Computed values

La2MnAuC (P4/mmm) / r²SCAN / energy above hull 38 meV/atom / cohesive energy 4.89 eV/atom / states at Fermi level 0.63 per eV per atom / unenhanced Sommerfeld coefficient 7.50 mJ/(mol K²) / density 8.05 g/cm³ / formation energy with spin-orbit coupling -0.472 eV/atom
NiSn4 (Ccce) / r²SCAN / energy above hull 83 meV/atom / cohesive energy 3.54 eV/atom / states at Fermi level 0.44 per eV per atom / unenhanced Sommerfeld coefficient 5.20 mJ/(mol K²) / density 7.76 g/cm³ / formation energy with spin-orbit coupling 0.003 eV/atom